First-principles data

We ran HSE06 with spin–orbit coupling on p-type carriers in scandium(III) telluride in R-3, rhombohedral and found that its maximum S²σ/τ at 300 K is 3.6 ×10¹⁰ W/(m K² s), its maximum S²σ/τ at 600 K is 10 ×10¹⁰ W/(m K² s) and its maximum S²σ/τ at 900 K is 18 ×10¹⁰ W/(m K² s).
When electrons in Pb2ZrTiO6 in Cm is calculated with r2SCAN with spin–orbit coupling, the maximum S²σ/τ at 300 K is 10 ×10¹⁰ W/(m K² s), the maximum S²σ/τ at 600 K is 28 ×10¹⁰ W/(m K² s) and the maximum S²σ/τ at 900 K is 39 ×10¹⁰ W/(m K² s).
We ran r2SCAN with spin–orbit coupling on conduction electrons in antimony trisulfide in C2/m, monoclinic and found that its maximum S²σ/τ at 300 K is 7.1 ×10¹⁰ W/(m K² s), its maximum S²σ/τ at 600 K is 18 ×10¹⁰ W/(m K² s) and its maximum S²σ/τ at 900 K is 27 ×10¹⁰ W/(m K² s).
We ran HSE06 with spin–orbit coupling on conduction electrons in LiMg(NH3)2(BH4)3 in P6_3/m, hexagonal and found that its max. power factor/τ (Seebeck magnitude ≥ 100 μV/K, T = 300 K) is 3.5 ×10¹⁰ W/(m K² s).
When electrons in Ba2P2S6 in P21/c is calculated with r2SCAN with spin–orbit coupling, the maximum S²σ/τ at 300 K is 17 ×10¹⁰ W/(m K² s), the maximum S²σ/τ at 600 K is 24 ×10¹⁰ W/(m K² s) and the maximum S²σ/τ at 900 K is 27 ×10¹⁰ W/(m K² s).
We ran HSE06 with spin–orbit coupling on p-type carriers in BaInAsO in Pmc2_1, orthorhombic and found that its maximum S²σ/τ at 300 K is 9.0 ×10¹⁰ W/(m K² s), its maximum S²σ/τ at 600 K is 22 ×10¹⁰ W/(m K² s) and its maximum S²σ/τ at 900 K is 35 ×10¹⁰ W/(m K² s).
When conduction electrons in cubic antiperovskite Ba3SnO is calculated with r2SCAN with spin–orbit coupling (remark: The undoped crystal's own electrons and holes change the coefficient by 10 μV/K or more up to 10¹⁹ per cm³ at 300 K, up to 10²⁰ at 600 K and up to 10²⁰ at 900 K, and the second set's often at heavier doping and lower temperature too. Those values, of which some even have their sign reversed, hang on the overlap, and on giving electrons and holes the same relaxation time. r2SCAN can close a real gap. HSE06 gives these bands a gap of 0.04 eV), the maximum S²σ/τ at 300 K is 6.0 ×10¹⁰ W/(m K² s), the maximum S²σ/τ at 600 K is 23 ×10¹⁰ W/(m K² s) and the maximum S²σ/τ at 900 K is 45 ×10¹⁰ W/(m K² s).
When electrons in elpasolite Cs2KScCl6 in Fm-3m is calculated with HSE06 with spin–orbit coupling, the maximum S²σ/τ at 300 K is 21 ×10¹⁰ W/(m K² s), the maximum S²σ/τ at 600 K is 22 ×10¹⁰ W/(m K² s) and the maximum S²σ/τ at 900 K is 20 ×10¹⁰ W/(m K² s).
When conduction electrons in Ca2N2F in C2/c, monoclinic is calculated with r2SCAN with spin–orbit coupling (remark: The undoped crystal's own electrons and holes change the coefficient by 10 μV/K or more up to 10²¹ per cm³ at 300 K, up to 10²¹ at 600 K and up to 10²¹ at 900 K, and the second set's often at heavier doping and lower temperature too. Those values, of which some even have their sign reversed, hang on the overlap, and on giving electrons and holes the same relaxation time. r2SCAN can close a real gap. HSE06 gives these bands no gap), the maximum S²σ/τ at 300 K is 0.0050 ×10¹⁰ W/(m K² s), the maximum S²σ/τ at 600 K is 0.046 ×10¹⁰ W/(m K² s) and the maximum S²σ/τ at 900 K is 0.10 ×10¹⁰ W/(m K² s).
We ran HSE06 with spin–orbit coupling on electrons in Sr2CaTeO6 in P21/c and found that its max. power factor/τ (Seebeck magnitude ≥ 100 μV/K, T = 600 K) is 7.6 ×10¹⁰ W/(m K² s) and its max. power factor/τ (Seebeck magnitude ≥ 100 μV/K, T = 900 K) is 15 ×10¹⁰ W/(m K² s).
We ran HSE06 with spin–orbit coupling on conduction electrons in MgGaAlSe4 in I-4, tetragonal and found that its maximum S²σ/τ at 300 K is 8.1 ×10¹⁰ W/(m K² s), its maximum S²σ/τ at 600 K is 26 ×10¹⁰ W/(m K² s) and its maximum S²σ/τ at 900 K is 47 ×10¹⁰ W/(m K² s).
We ran HSE06 with spin–orbit coupling on p-type carriers in CsCl-type barium sulfide and found that its maximum S²σ/τ at 300 K is 21 ×10¹⁰ W/(m K² s), its maximum S²σ/τ at 600 K is 64 ×10¹⁰ W/(m K² s) and its maximum S²σ/τ at 900 K is 110 ×10¹⁰ W/(m K² s).